Calculated properties

Compound; Symmetry; Method; Heat capacity at constant pressure at 300 K by r2SCAN [J/(mol K)]
CuAu-ordered GaSb0.5As0.5; P-4m2; r2SCAN+rVV10, quasi-harmonic to first order, at constant pressure, with the electrons' part, if any; 47.2
ZnAlAsS; R3m; r2SCAN, quasi-harmonic to first order, at constant pressure, with the electrons' part, if any; 89.6
Zr5Sb3O; P6_3/mcm; r2SCAN, quasi-harmonic to first order, at constant pressure, with the electrons' part, if any; 219.6
Y2CdN; Cmcm; r2SCAN, quasi-harmonic to first order, at constant pressure, with the electrons' part, if any; 94.0